Compound & Space group & Method & Result \\
\hline
orthorhombic Cd₃Hg₂S₄Te & Imm2 & HSE06 & unit cell volume 549.6 Å³; number of formula units Z 2 \\
rhombohedral BaF₄Sn & R3̄m & PBE & unit cell volume (hexagonal axes, 18 atoms) 343.6 Å³ \\
zinc-blende AsGa & F4̄3m & vdW-DF-cx & unit cell volume (8 atoms) 183.2 Å³ \\
orthorhombic KLa₄Te₅ & Immm & r2SCAN+rVV10 & unit cell volume 696.0 Å³; number of atoms in the cell 20; volume per atom 34.80 Å³ \\
tetragonal B₄NdRh₂Ru₂ & P4̄ & r2SCAN+rVV10 & unit cell volume (Z = 2) 224.3 Å³ \\
hexagonal Al₂Gd & P6/mmm & PBE & unit cell volume (3 atoms) 64.44 Å³; volume per atom 21.48 Å³ \\
hexagonal LaRu₂ & P6₃/mmc & r²SCAN & unit cell volume 226.0 Å³; number of formula units Z 4; volume per atom 18.83 Å³ \\
AlCu & P4/nmm & LDA & unit cell volume (Z = 2) 50.92 Å³ \\
PuPd5Al2 & I4/mmm & r²SCAN & unit cell volume (Z = 2) 257.3 Å³; volume per atom 16.08 Å³ \\
hexagonal FrScSe₂ & P6₃/mmc & PBEsol & unit cell volume (Z = 2) 230.0 Å³ \\
monoclinic GeP₂Si & Cm & PBE+D3(BJ) & unit cell volume 467.5 Å³; number of atoms in the cell 24 \\
C11b MoSi₂ & - & LDA & unit cell volume 78.82 Å³; number of atoms in the cell 6; volume per atom 13.14 Å³ \\
WC-type MoN & - & PBEsol & unit cell volume (2 atoms) 19.75 Å³ \\
monoclinic C₆Nb₅Ti & C2/m & PET-OMat-S (machine-learned potential) & unit cell volume (24 atoms) 269.8 Å³; volume per atom 11.24 Å³ \\
trigonal In₅N₆Y & P31m & PBEsol & unit cell volume (12 atoms) 190.2 Å³ \\
tetragonal Ag₄La₃Mg & P4/mmm & r²SCAN & unit cell volume 204.4 Å³; number of atoms in the cell 8 \\
orthorhombic P₁₄SnZn & Pnma & r²SCAN & unit cell volume 1359 Å³; number of formula units Z 4; volume per atom 21.23 Å³ \\
AuN2 & Fmmm & r2SCAN+rVV10 & unit cell volume (Z = 4) 179.6 Å³ \\
monoclinic C₅H₅ClIAs & P2₁/m & r2SCAN+D3(BJ) & unit cell volume (26 atoms) 433.6 Å³ \\
NiHfSe2 & P3m1 & r²SCAN & unit cell volume (Z = 1) 77.16 Å³ \\
tetragonal AgAl₂Cu₂ & P4/m & PET-MAD-S 1.6 (machine-learned potential) & unit cell volume 138.1 Å³; number of formula units Z 2 \\
monoclinic Na₂O₃Sn & C2/c & r²SCAN & unit cell volume (Z = 8) 576.5 Å³ \\
MnGa4 & Im-3m & r²SCAN & unit cell volume 172.7 Å³; number of formula units Z 2 \\
tetragonal B₄LaOs₄ & P4₂/n & r²SCAN & unit cell volume 232.6 Å³; number of formula units Z 2; volume per atom 12.92 Å³ \\